Calculated properties

crystal; symmetry; functional; remark; result
HfZr3S8; R-3m; rev-vdW-DF2; -; "cell volume V (hexagonal axes) 830.1 Å³; number of formula units Z 3"
L12 Pt3Fe; -; PBEsol; not the ground state; "cell volume V 57.30 Å³; number of atoms in the cell 4"
hexagonal NaLi2CuS2; P-6m2, #187; PBEsol; -; "cell volume V (Z = 1) 90.87 Å³; volume per atom 15.14 Å³"
TaWMo2Se8; Pmm2; PBE+D3(BJ); -; unit-cell volume (Z = 1) 241.0 Å³